Computed values

crystal; symmetry; theory; result
Na4SiO4 (tetrasodium orthosilicate); I-4, no. 82; DFT-r2SCAN; "unit cell volume 271.8 Å³; number of atoms in the cell 18"
K3ScV2O8; P-3m1; PET-MAD-S 1.6+D3(BJ) (machine-learned potential); unit-cell volume (Z = 1) 209.4 Å³